BaAg₂SnTe₄ in I222
functional: r2SCAN+rVV10
Fermi-level DOS including spin-orbit effects: 0.03 per eV per atom

Ta7Ir6B8 in P6/m
functional: DFT (r2SCAN)
avg. Bader charge (Ta): 1.59 e
avg. Bader charge (Ir): -0.91 e
avg. Bader charge (B): -0.71 e